Ca₇Cd₃N₂ (Cmmm) by DFT-r2SCAN → DOS at the Fermi level 0.29 per eV per atom
Ag₃HfF₇ (Cm), mobile holes (h⁺) by r2SCAN + spin-orbit coupling (remark: The holes are so heavy that they may hop rather than move in bands, which the calculation assumes) → maximum power factor divided by relaxation time at 300 K 7.3 ×10¹⁰ W/(m K² s), maximum power factor divided by relaxation time at 600 K 6.1 ×10¹⁰ W/(m K² s), maximum power factor divided by relaxation time at 900 K 5.1 ×10¹⁰ W/(m K² s)
KTlI₂ (C2/m) by DFT-r2SCAN → calculated E_gap 3.46 eV
CuAlTe₂ (I4̄2d) by the study of doping limits (r2SCAN, against HSE06's band edges) → E_C − E_F at the n-type doping limit 1.30 eV, p-type pinning level E_pin − E_VBM -0.31 eV, lesser of the p-type doping limit above E_V and the n-type doping limit below E_C -0.31 eV